Simulation summary

## Al$_2$BiP (#115)
DFT (r2SCAN) results
magnetic moment per formula unit: 0.00 μB

## V6CoIr (Pm-3)
DFT (r2SCAN) results
magnetic moment per formula unit: 0.00 μB

## Eu2AtF3 (P-3m1)
r²SCAN+rVV10 results
magnetic moment per formula unit: 14.00 μB

## VNiC (#2)
DFT (r2SCAN) results
remark: the magnetic order is undecided
magnetic moment per formula unit: 0.43 μB

## Mo$_4$Rh$_8$Co$_3$Ru (#8)
DFT (r2SCAN) results
remark: another spin order may be lower
magnetic moment per formula unit: 4.36 μB

## CdCl2-type NiI$_2$
PBE0 results
remark: in its own antiferromagnetic order
magnetic moment per formula unit: 0.00 μB

## Zn$_2$GaCr$_3$Se$_8$ (#166)
hybrid DFT (HSE06) results
magnetic moment per formula unit: 0.00 μB

## Tl$_2$CdTe$_4$ (#122)
r²SCAN+rVV10 results
magnetic moment per formula unit: 0.00 μB

## Na$_8$Ba$_4$Mg$_3$Zn(PO$_4$)$_8$ (#2)
DFT (r2SCAN) results
magnetic moment per formula unit: 0.00 μB

## Zr2Se5 (P21/m)
r²SCAN+rVV10 results
magnetic moment per formula unit: 0.00 μB

## Na$_2$LiTaNb$_2$O$_6$ (#187)
DFT (r2SCAN) results
magnetic moment per formula unit: 0.00 μB

## BeP$_2$O$_5$F$_2$ (#57)
r²SCAN+rVV10 results
magnetic moment per formula unit: 0.00 μB

## RbBaP$_3$O$_9$·3H$_2$O (#2)
r²SCAN0 results
magnetic moment per formula unit: 0.00 μB

## YFe$_3$ (#166)
vdW-DF-cx results
magnetic moment per formula unit: 4.75 μB

## Pt2GaSe5F (Pnma)
r²SCAN+rVV10 results
magnetic moment per formula unit: 0.00 μB

## Ta$_4$Pt$_3$Se$_6$S$_8$ (#147)
DFT (r2SCAN) results
remark: the magnetic order is undecided
magnetic moment per formula unit: 2.53 μB

## PbFe$_2$O$_4$ (#4)
r²SCAN+U results
magnetic moment per formula unit: 0.00 μB

## Co$_{14}$Al (#136)
DFT (r2SCAN) results
magnetic moment per formula unit: 25.13 μB

## Sr$_3$CoMn$_2$O$_9$ (#12)
r²SCAN+U results
magnetic moment per formula unit: 11.00 μB

## VNb$_2$Pt (#131)
DFT (r2SCAN) results
remark: other calculations of this phase find no net moment
magnetic moment per formula unit: 0.90 μB

## KNdW2O8 (C2/m)
DFT (r2SCAN) results
remark: 4f moments left out
magnetic moment per formula unit: 0.00 μB

## SnP2O7 (P212121)
hybrid DFT (HSE06) results
magnetic moment per formula unit: 0.00 μB

## LiMnPO$_5$ (#2)
DFT (r2SCAN) results
magnetic moment per formula unit: 0.00 μB

## FePt$_2$Ni (#123)
DFT (PBE) results
magnetic moment per formula unit: 4.69 μB